Compound, Symmetry, System, Functional, Result, observed
trigonal Pt2TiS3Se3, P3m1, "-4.5% biaxial strain in the (0001) plane, other dimensions held", rVV10, softest optical mode frequency at q = 0 (negative if unstable) 26.77 cm-1, -
tetragonal AuNb, P4/nmm, -, MACE-MPA-0 (machine-learned potential), V/N 17.9 A^3/atom, -
tetragonal Al5GaSb6, P-4m2, -, r²SCAN, softest optical mode frequency at q = 0 (negative if unstable) 44.07 cm-1; mean κ_lat (T = 300 K) 41.32 W m-1 K-1; κph(300 K) perpendicular to the c axis 44.90 W m-1 K-1; c-axis component of the lattice thermal conductivity tensor at 300 K 34.14 W m-1 K-1; average κL at 300 K (isotopically pure) 42.36 W m-1 K-1, -
tetragonal CdAg5Ba, I-4m2, -, r²SCAN, mean Bader basin volume V_Bader of Ba 24.8 Å^3; mean Bader basin volume V_Bader of Ag 21.6 Å^3; mean Bader basin volume V_Bader of Cd 20.2 Å^3, -
orthorhombic VCa2NaF8, Cmmm, -, r2SCAN+U, b-axis hole effective mass 29 m0; hole mass along the a-axis 36 m0, -
Ta2Ru3Pt2, C2/m, -, r²SCAN, L* value 81; CIELAB a* 0.00; CIELAB b* 2; colour coordinate C* (CIELAB) 2, -
Pnma Cr3C2(100) on P63/mmc CuScO2(11-20), -, -, r2SCAN+rVV10, shortest nearest-neighbor distance across the interface 1.89 Å; interface dipole 1.58 eV, -
monoclinic Pd7Ni3, C2/m, "u: 4.0, double counting: fixed, bands: pbesol, kelvin: 600", PBEsol+DMFT at 600 K with U = 4 eV and a fixed double counting, "DMFT magnetic-ion character of the band-edge states (lesser of the two edge values, 0 if there is no gap or a broad band defines it) 0.00 %", -
NZP-type RbTi2P3O12, -, -, LDA, unit cell dimension a 8.285 Å; length of lattice vector c 23.363 Å, "a = 8.35, c = 23.43 Å (rhombohedral)"
tetragonal manganese aluminum (MnAl), P4/mmm, +1.5% uniaxial strain along [110], WC, magnetic moment per atom 1.11 Bohr magnetons per atom, -
amorphous Ge38As15S47, -, -, a learned potential, mass density 3.508 g/cm^3; atom density 39.187 atoms/nm³; mean number of nearest neighbours per atom 2.870, -
monoclinic Y2SbSe, C2/m, -, r2SCAN+SOC, density of electronic states g(E) within roughly 0.4 eV on either side of the Fermi level 0.377 states/eV per atom, -